{"formula": "Al2AsSb", "sg": "R3m", "xc": "optB88-vdW", "cell volume (hexagonal axes, 12 atoms) [Å³]": 322.4, "volume per atom [Å³]": 26.87}